Computed values

Within r²SCAN+U, ZnCr2P2O8 (space group C2/c) is found to have a m_e* of 3.40 mₑ. Au3AgRb2Cs2S2Se2 (space group P1) was studied in HSE06 (remark: doubtful: the cells may differ in a second way, such as a distortion that only some of them made, so their differences needn't come from the stated change), where its m_e* equals 0.43 mₑ.